Hf4Nb3 (I4/mmm) | GGA-PBEsol | elastic tensor component C33 135.9 GPa | elastic tensor component C44 31.24 GPa | Poisson's ratio (Voigt–Reuss–Hill average) 0.414 | polycrystalline P-wave velocity 3.635 km s⁻¹ | speed of sound (shear waves, polycrystal) 1.395 km s⁻¹ | θ_D^el 174.6 K
hcp Dy (P63/mmc) | AM05 | elastic tensor component C33 88.1 GPa | elastic tensor component C44 25.1 GPa | elastic tensor component C66 26.3 GPa [lab value: C33 78.71 GPa (α, hcp, single crystal, 298 K, adiabatic), C44 24 GPa (α, hcp, 300 K), C66 26.4 GPa (hexagonal, single crystal, 4.2 K)]
ScPt3Ge (P4mm, No. 99) | GGA-PBEsol | elastic tensor component C33 237.1 GPa | elastic tensor component C44 23.99 GPa | Poisson's ratio (Voigt–Reuss–Hill average) 0.350 | polycrystalline P-wave velocity 3.989 km s⁻¹ | speed of sound (shear waves, polycrystal) 1.915 km s⁻¹ | θ_D^el 245.3 K
C15 ZrFe2 | DFT-LDA | elastic tensor component C33 276 GPa | elastic tensor component C44 87.9 GPa | elastic tensor component C66 87.9 GPa